DFT results

Formula & Symmetry & Functional & Result \\
\hline
CoGa & C2/m & DFT-r2SCAN & stiffness matrix element C46 -8.0 GPa \\
Pt6InAl & P4/mmm & DFT-PBEsol & volume 15.2 Å³ per atom \\